DFT results

Compound, Symmetry, Functional, Result
HfRuGe, P-62m, DFT-PBEsol, cell volume V 143.3 Å³; number of formula units Z 3
Sc3SiTeSe, Imm2, r2SCAN+SOC, volume of the conventional unit cell (Z = 2) 266.7 Å³; volume per atom 22.23 Å³
Sr2Mg2SiGa, P21/m, DFT (r2SCAN), volume of the conventional unit cell 321.3 Å³; number of formula units Z 2; volume per atom 26.78 Å³
Li2HgGeTe4, I-42m, r2SCAN+rVV10, cell volume V (Z = 2) 442.6 Å³
Y2ZnS4, Fd-3m, DFT (r2SCAN), conventional cell volume (56 atoms) 1322 Å³; volume per atom 23.60 Å³
In2HfWO8, P2, r2SCANh, conventional cell volume (12 atoms) 145.8 Å³
VSiGe, F222, DFT-PBEsol, unit-cell volume 320.4 Å³; number of atoms in the cell 24
Ga2TeSe, R3m, MACE-MPA-0+D3(BJ) (machine-learned potential), unit cell volume (hexagonal axes) 323.5 Å³; number of atoms in the cell 12; volume per atom 26.95 Å³
YAsTe, Pnma, DFT (r2SCAN), cell volume V (12 atoms) 305.5 Å³
Sr2Pt2Al, Immm, DFT (r2SCAN), unit cell volume 239.0 Å³; number of formula units Z 2; volume per atom 23.90 Å³
NaAgAl2S4, Pc, r2SCANh, unit-cell volume 354.4 Å³; number of atoms in the cell 16; volume per atom 22.15 Å³
MgTiNb2S6, R-3, DFT (r2SCAN), unit-cell volume (hexagonal axes) 568.2 Å³; number of formula units Z 3; volume per atom 18.94 Å³
NbW3CoNi3Ge4, Pm, hybrid DFT (HSE06), cell volume (Z = 1) 161.4 Å³
CdSiAsF, P3m1, rev-vdW-DF2, unit cell volume (8 atoms) 163.9 Å³
CrRuOs, Ama2, DFT (r2SCAN), unit cell volume 161.3 Å³; number of formula units Z 4; volume per atom 13.44 Å³
CeScMn4, I-4m2, DFT (r2SCAN), cell volume (12 atoms) 220.4 Å³